* Zn4HgO5 [I4/m]: DFT-LDA lowest optical phonon at the zone centre (negative if imaginary) 67.65 cm⁻¹
* BaZnSi [P-6m2]: optB88-vdW lowest optical phonon at the zone centre (negative if imaginary) 97.32 cm⁻¹
* Ru2RhAl3 [No. 123]: DFT (r2SCAN) lowest optical phonon at the zone centre (negative if imaginary) 123.6 cm⁻¹
* Ga2AlAs3 [No. 25]: DFT (PBEsol) lowest optical phonon at the zone centre (negative if imaginary) 55.61 cm⁻¹, mean lattice thermal conductivity at 300 K 27.53 W/(m K), mean lattice thermal conductivity at 300 K with a single isotope of each element 27.87 W/(m K)